{"formula": "Co₁₁Pb₅", "sg": "Pm-3m", "xc": "DFT (PBEsol)", "cell volume V [Å³]": 227.7, "number of formula units Z": 1}
{"formula": "FeGa₂Te₅", "sg": "Pmma", "xc": "r2SCAN+rVV10", "cell volume V [Å³]": 468.6, "number of formula units Z": 2}
{"formula": "TiNiGeSi", "sg": "Pmn2₁", "xc": "DFT (PBE)", "cell volume V [Å³]": 111.7, "number of formula units Z": 2}
{"formula": "Ba2As2O7", "sg": "Imma", "xc": "DFT (r2SCAN)", "cell volume V [Å³]": 577.2, "number of atoms in the cell": 44, "volume per atom [Å³]": 13.12}
{"formula": "Rb₂AcYTe₂S₂", "sg": "P2/m", "xc": "PET-MAD-S 1.6 (machine-learned potential)", "cell volume V [Å³]": 284.4, "number of atoms in the cell": 8}
{"formula": "Y₄Si₅Ge₃", "sg": "C2", "xc": "hybrid DFT (HSE06)", "cell volume V [Å³]": 481.3, "number of formula units Z": 2}
{"formula": "Dy6TlSi2", "sg": "P-62m", "xc": "DFT (r2SCAN)", "cell volume V [Å³]": 238.0, "number of atoms in the cell": 9, "volume per atom [Å³]": 26.44}
{"formula": "Mo3Ir5", "sg": "Amm2", "xc": "DFT (r2SCAN)", "cell volume V (16 atoms) [Å³]": 232.8}